crystal; symmetry; functional; remark; result
MoUB4; Pbam, no. 55; r²SCAN; -; unit cell volume (Z = 4) 253.9 Å³
PdBa2PH; P2_1/m, no. 11; PET-MAD-S 1.6 (machine-learned potential); -; volume of the conventional unit cell (Z = 2) 253.2 Å³
Al3Cu3AgPt5; P2/m, no. 10; PBEsol; -; "unit cell volume 165.7 Å³; number of formula units Z 1; volume per atom 13.80 Å³"
2H-NbLiSe2; P6_3/mmc, no. 194; r2SCAN+rVV10; -; unit cell volume (8 atoms) 144.5 Å³
In5GaP3As3; P3m1, no. 156; PET-OMat-S (machine-learned potential); -; "unit-cell volume (Z = 1) 325.0 Å³; volume per atom 27.08 Å³"
LiRb5SOTe; P4mm, no. 99; SevenNet-l3i5 (machine-learned potential); -; unit cell volume (9 atoms) 363.7 Å³
NbB2; P63/mmc; PBEsol; -; conventional cell volume (12 atoms) 116.6 Å³
BeCu2PbSe4; Ama2; PBEsol; -; cell volume V (Z = 4) 706.8 Å³
TiCo2Nb; P4/mmm; PBEsol; not the ground state; cell volume (Z = 1) 53.49 Å³
ZnLiP; F-43m, no. 216; PBEsol; -; "cell volume 181.7 Å³; number of formula units Z 4; volume per atom 15.14 Å³"
Ga2AgRh4Fe; P4/mmm, no. 123; MACE-MPA-0 (machine-learned potential); -; "cell volume V 115.7 Å³; number of formula units Z 1"
BiLi3O4; P2/c, no. 13; PBE; -; "volume of the unit cell 170.1 Å³; number of atoms in the cell 16"
SnZnHgTe3; Imm2; r²SCAN; -; "unit cell volume 432.7 Å³; number of atoms in the cell 12"
Zn5Hf; Cmmm, no. 65; PBEsol; -; "unit-cell volume 181.3 Å³; number of formula units Z 2; volume per atom 15.11 Å³"
SnPbK2Sb2; P3m1, no. 156; PET-OMat-S (machine-learned potential); -; volume of the conventional unit cell (Z = 1) 232.6 Å³
NpTl5S4; C2/m, no. 12; r2SCAN+rVV10; -; "unit-cell volume 575.0 Å³; number of atoms in the cell 20"